First-principles data

r2SCAN gives ZrP2S6 (space group Fdd2, orthorhombic) a cell volume V (Z = 8) of 2010 Å³. SCAN predicts that Hf4TiN5 (space group C2/m, monoclinic) has a conventional cell volume (20 atoms) of 221.1 Å³. r2SCAN predicts that HfZrCu (space group P4/nmm, tetragonal) has a unit cell volume (Z = 2) of 113.5 Å³. HSE06 gives HfTiGeSi3 (space group C2, monoclinic) a unit cell volume of 184.9 Å³, a number of formula units Z of 2 and a volume per atom of 15.41 Å³. HSE06+D3 gives C14 TiCr2 a volume of the unit cell (Z = 4) of 153.7 Å³. PBE predicts that LiZnF3 (space group Pm-3m) has a unit-cell volume of 48.07 Å³ and a number of formula units Z of 1. r2SCAN gives Pt3Cd (space group I4/mmm, tetragonal) a unit cell volume (Z = 2) of 129.0 Å³ and a volume per atom of 16.12 Å³. r2SCAN predicts that Pd2Ni (space group P-1, triclinic) has a volume of the conventional unit cell (Z = 2) of 82.90 Å³ and a volume per atom of 13.82 Å³.